Al in place of Si at the interface of Mo(110) on 4H-SiC(0001) (0.61×10¹⁴ per cm²) was studied in r2SCAN (remark: an idealized interface; this method failed its lab check on Si and Ge), where its shift of the electron barrier (doped less clean) equals 0.23 eV.
Si→Se substitution at the MoSi2(110)/Si(001) junction interface (0.56×10¹⁴/cm²) was studied in r2SCAN (remark: an idealized interface; this method failed its lab check), where its shift of the electron barrier (doped less clean) equals -0.13 eV.
Within HSE06, Si→As substitution at the Ti5Si3(0001)/Si(111) junction interface (1.95×10¹⁴/cm²) (remark: another sort of site lies lower; an idealized interface; the same calculation in r2SCAN failed its lab check) is found to have a shift of the electron barrier (doped less clean) of -0.03 eV.
Within r2SCAN, Ga in place of Si at the interface of C54-TiSi2(111) on Si(001) (0.56×10¹⁴ per cm²) (remark: an idealized interface; this method failed its lab check) is found to have a shift of the electron barrier (doped less clean) of 0.01 eV.